{"compound": "Mn3O4Sr", "space_group": "Pmmm, #47", "method": "r2SCAN+U", "magnetic moment [μB/formula unit]": 0.00}
{"compound": "monoclinic As2Se3", "method": "r2SCAN+rVV10", "net magnetic moment [μB per formula unit]": 0.00}
{"compound": "NaS2Sc", "space_group": "R-3m, #166", "method": "DFT (r2SCAN)", "magnetic moment per formula unit [μB]": 0.00}
{"compound": "Ga2Mo4Ti", "space_group": "Pm, #6", "method": "DFT (r2SCAN)", "total spin moment per formula unit [μB]": 0.00}
{"compound": "BiCsO2", "space_group": "Pma2, #28", "method": "r2SCAN+rVV10", "magnetic moment [μB/formula unit]": 0.00}
{"compound": "NaTl-type LiZn", "space_group": "Fd-3m", "method": "DFT (r2SCAN)", "net moment [μB/formula unit]": 0.00}
{"compound": "O9S3Sc2", "space_group": "P6_3/m, #176", "method": "DFT (r2SCAN)", "magnetic moment per formula unit [μB]": 0.00}
{"compound": "Br6Rb2Sn", "space_group": "C2/m, #12", "method": "vdW-DF3-opt2", "net moment [μB/formula unit]": 0.00}
{"compound": "BeCa2PdPt2", "space_group": "Cmcm, #63", "method": "DFT (r2SCAN)", "total magnetic moment per formula unit [μB]": 0.00}
{"compound": "CoNi2Pt", "space_group": "I4/mmm, #139", "method": "PBEsol+SOC", "total magnetic moment [μB/formula unit]": 3.32}
{"compound": "Pb2ZrRuO6", "space_group": "Pmm2", "method": "DFT (PBE)", "remark": "another spin order may be lower", "total magnetic moment per formula unit [μB]": 1.99}
{"compound": "As5HfTa4", "space_group": "I4_1, #80", "method": "r2SCAN+rVV10", "total magnetic moment per formula unit [μB]": 0.00}
{"compound": "BiI2NaSr", "space_group": "P4/nmm, #129", "method": "r2SCAN+rVV10", "net magnetic moment [μB/formula unit]": 0.00}
{"compound": "Cd2MgSe3", "space_group": "Cmc2_1, #36", "method": "DFT (r2SCAN)", "magnetic moment [μB per formula unit]": 0.00}
{"compound": "Sr2La2Ge2O9", "space_group": "P21/c", "method": "DFT (r2SCAN)", "total spin moment [μB/formula unit]": 0.00}
{"compound": "NiTh4N4", "space_group": "P4/nmm", "method": "DFT (r2SCAN)", "total spin moment [μB per formula unit]": 0.00}
{"compound": "C16H24CoN2O14S2", "space_group": "P-1", "method": "r2SCAN+rVV10", "total spin moment per formula unit [μB]": 3.00}
{"compound": "F3FeNiO", "space_group": "C2/m, #12", "method": "r2SCAN+rVV10", "net magnetic moment [μB per formula unit]": 3.0}
{"compound": "AlC3NSi3", "space_group": "P3m1, #156", "method": "DFT (r2SCAN)", "magnetic moment [μB/formula unit]": 0.00}
{"compound": "C16H22N8NiO10", "space_group": "P-1, #2", "method": "r2SCAN+rVV10", "total spin moment per formula unit [μB]": 2.00}
{"compound": "N2RbV", "space_group": "Cmce, #64", "method": "DFT (r2SCAN)", "magnetic moment [μB per formula unit]": 0.00}
{"compound": "MnO6Pb2Ti", "space_group": "P4/mmm, #123", "method": "r2SCAN+rVV10", "remark": "another spin order may be lower", "total magnetic moment [μB/formula unit]": 3.04}
{"compound": "NiRh", "space_group": "I4_1/amd, #141", "method": "DFT (r2SCAN)", "magnetic moment per formula unit [μB]": 1.7}
{"compound": "O8Ta3Ti", "space_group": "P2/m, #10", "method": "DFT (PBEsol)", "remark": "another spin order may be lower", "net magnetic moment [μB/formula unit]": 0.63}
{"compound": "NbNi", "space_group": "R-3m, #166", "method": "DFT (r2SCAN)", "remark": "the magnetic order is undecided", "total spin moment per formula unit [μB]": 0.00}
{"compound": "HfIrSiTe6", "space_group": "P21/m", "method": "r2SCAN+rVV10", "total spin moment per formula unit [μB]": 0.00}
{"compound": "GeSeU", "space_group": "P4/nmm, #129", "method": "DFT (PBE)", "total magnetic moment [μB/formula unit]": 0.00}
{"compound": "FeGe2Sc", "space_group": "Pbam, #55", "method": "DFT (r2SCAN)", "total spin moment [μB per formula unit]": 0.00}
{"compound": "CuLi3S2", "space_group": "Ibam, #72", "method": "r2SCAN+rVV10", "magnetic moment [μB per formula unit]": 0.00}
{"compound": "Mn2Co4AlGe", "space_group": "P4/mmm", "method": "MVS", "remark": "another spin order may be lower", "net magnetic moment [μB/formula unit]": 10.41}
{"compound": "FeHo6Sb2", "space_group": "P-62m, #189", "method": "DFT (r2SCAN)", "remark": "4f moments left out; the magnetic order is undecided", "total magnetic moment per formula unit [μB]": 0.21}
{"compound": "FeNaO8Ti3", "space_group": "Cm, #8", "method": "r2SCAN+U", "total magnetic moment per formula unit [μB]": 0.00}